Simulation summary

formula & symmetry & functional & result \\
\hline
La2SnSe4 & C2/m & DFT-HSE06 & calculated band gap 1.5 eV \\
Mg$_{6}$Pd$_{4}$ZnCdSi$_{4}$ & Cm & DFT (LDA) & calculated band gap 0.0 eV \\
Cd$_{3}$AsCl$_{3}$ & Pnma & r²SCAN+rVV10 & electron density of states mass 0.23 m_e; effective density of conduction states at 300 K 2.8e+18 per cm³; distance to the next conduction band 1.45 eV; hole mass 2.7 m_e; hole density of states mass 3.7 m_e; effective density of valence states at 300 K 1.8e+20 per cm³ \\
MgRuPdSn & F-43m & DFT-r2SCAN & electrons per atom (filled shells, Ru 4d) 7.9; band centre from the Fermi level (filled shells, Ru 4d) -2.10 eV; electrons per atom (filled shells, Pd 4d) 9.4; band centre from the Fermi level (filled shells, Pd 4d) -3.97 eV; electrons per atom (filled shells, Sn 5s) 1.3; band centre from the Fermi level (filled shells, Sn 5s) -8.80 eV \\